Within hybrid DFT (HSE06), triclinic BeInAl2SiN5 [No. 1] is found to have a M_tot per f.u. of 0.00 μ_B.

monoclinic Ta5Co [No. 10] was studied in hybrid DFT (HSE06) (remark: another spin order may be lower), where its M_tot per f.u. equals 0.81 μ_B.

rhombohedral HfTiC2 [No. 166] was studied in DFT (r2SCAN), where its M_tot per f.u. equals 0.00 μ_B.

Within DFT (r2SCAN), tetragonal BaIr2Si [No. 99] is found to have a M_tot per f.u. of 0.00 μ_B.

Within r2SCAN+U, tetragonal VO [No. 131] is found to have a M_tot per f.u. of 0.00 μ_B.

Within OFR2, NpAlGa [P63/mmc] (remark: another spin order may be lower) is found to have a M_tot per f.u. of 3.37 μ_B.

Within r2SCAN+rVV10, InNbS2 [P-6m2] is found to have a M_tot per f.u. of 0.00 μ_B.

orthorhombic Zn2FeScO5 [No. 29] was studied in r2SCAN+U, where its M_tot per f.u. equals 0.00 μ_B.

Within hybrid DFT (HSE06), tetragonal VHfTaO6 [No. 102] (remark: other calculations of this phase find no net moment) is found to have a M_tot per f.u. of 2.00 μ_B.

Within r2SCAN+rVV10, orthorhombic Hf3V2In [No. 65] (remark: another spin order may be lower) is found to have a M_tot per f.u. of 4.92 μ_B.

Within DFT (r2SCAN), Rb2Sn2O3 [Pmma] is found to have a M_tot per f.u. of 0.00 μ_B.

rhombohedral Rb3PSe4 [No. 161] was studied in DFT (r2SCAN), where its M_tot per f.u. equals 0.00 μ_B.